## tetragonal ytterbium dicarbide
r2SCAN results
Yb 5d PDOS per atom integrated over occupied states: 1.6
Yb 4f PDOS per atom integrated over occupied states: 13.6
occupied Yb 4f band center relative to the Fermi level: -0.55 eV
C 2p PDOS per atom integrated over occupied states: 3.0
occupied C 2p band center relative to the Fermi level: -4.54 eV

## PdGa2 [Cmce, #64]
r2SCAN results
Pd 4d PDOS per atom integrated over occupied states: 9.2
occupied Pd 4d band center relative to the Fermi level: -3.88 eV
Ga 4s PDOS per atom integrated over occupied states: 1.1
occupied Ga 4s band center relative to the Fermi level: -6.35 eV
Ga 4p PDOS per atom integrated over occupied states: 1.9
occupied Ga 4p band center relative to the Fermi level: -3.68 eV